First-principles data

According to AMSET without the carriers' screening of phonons (r2SCAN's bands fitted to HSE06's, with spin-orbit coupling), LaY3Rh3PtSbTe3 in #160 (temperature: 600, bands: hse06, carriers: holes, doping: 19) has a hole mobility at 600 K (AMSET) of 249 cm2/V·s, a second-best-axis μ_p at 600 K computed with AMSET of 289 cm2/V·s, a Fröhlich scattering fraction for holes in the impurity-free crystal at 600 K of 97 %, an inverse hole lifetime due to polar phonons in the impurity-free crystal at 600 K of 26.0 per ps, a μ_p from AMSET at 600 K and 10¹⁹ holes/cm³ of 182 cm2/V·s and a p-type conductivity at p = 10¹⁹ cm⁻³ and 600 K (AMSET) of 292 S/cm.

At the AMSET without the carriers' screening of phonons (r2SCAN's bands fitted to HSE06's, with spin-orbit coupling) level, spinel CdSc2Se4 shows a hole mobility at 600 K (AMSET) of 13 cm2/V·s, an AMSET power factor S²σ at optimal hole doping at 600 K of 7.7 μW/(cm K²), an AMSET thermopower at 600 K for 10¹⁹ cm⁻³ hole doping of 381 uV/K, a p-type zT_max at 600 K for an assumed κ_lat of 0.35, a second-best-axis μ_p at 600 K computed with AMSET of 13 cm2/V·s and an inverse hole lifetime due to polar phonons in the impurity-free crystal at 600 K of 187.6 per ps.

According to AMSET without the carriers' screening of phonons (r2SCAN's bands fitted to HSE06's, with spin-orbit coupling), antiperovskite Mg3BiN (temperature: 600, bands: hse06, carriers: holes, doping: 19) has a hole mobility at 600 K (AMSET) of 89 cm2/V·s, a second-best-axis μ_p at 600 K computed with AMSET of 89 cm2/V·s, a Fröhlich scattering fraction for holes in the impurity-free crystal at 600 K of 98 %, an inverse hole lifetime due to polar phonons in the impurity-free crystal at 600 K of 73.0 per ps, a μ_p from AMSET at 600 K and 10¹⁹ holes/cm³ of 74 cm2/V·s and a p-type conductivity at p = 10¹⁹ cm⁻³ and 600 K (AMSET) of 119 S/cm.